Computed values

1. tetragonal TiNi15Si4 (P4/mmm): r2SCAN cell volume per atom 10.6 Å³ per atom